Computed values

rhombohedral intermetallic Hf2Zr3Rh (R-3m) / r2SCAN meta-GGA / mass density: 9.530 g/cm^3 / mean nearest-neighbour distance: 2.793 Å / unit-cell edge length a: 5.976 Å / unit-cell edge length c: 12.40 Å / avg. distance from Zr to its 12 NNs: 3.084 Å